Formula & Space group & Functional & Result \\
\hline
CaZn2O3 & Immm & SevenNet-l3i5 (machine-learned potential) & volume of the conventional unit cell (Z = 2) 143.5 Å³; volume per atom 11.96 Å³ \\
Al3NSb2 & I-4m2 & HSE06 & cell volume V (Z = 2) 251.3 Å³; volume per atom 20.94 Å³ \\
NaIn$_{3}$P$_{2}$Se$_{2}$ & P$\bar{4}$m2 & HSE06 & unit cell volume 225.3 Å³; number of atoms in the cell 8; volume per atom 28.16 Å³ \\
La3Au2 & P4/mbm & r2SCAN & cell volume (Z = 2) 292.6 Å³; volume per atom 29.26 Å³ \\
TaNb$_{2}$Si$_{2}$ (tantalum niobium silicide) & P4/mbm & SOGGA11 & unit-cell volume (Z = 2) 160.4 Å³ \\
LiZnGe (lithium zinc germanide) & F$\bar{4}$3m & HSE06 & volume of the conventional unit cell (Z = 4) 198.9 Å³; volume per atom 16.58 Å³ \\
Zr$_{3}$VC$_{4}$ (zirconium vanadium carbide) & Pm$\bar{3}$m & r2SCAN & unit cell volume (Z = 1) 97.16 Å³; volume per atom 12.14 Å³ \\
Hf$_{2}$Ti$_{4}$SiGeO$_{16}$ & Immm & r2SCAN & unit cell volume 501.1 Å³; number of formula units Z 2 \\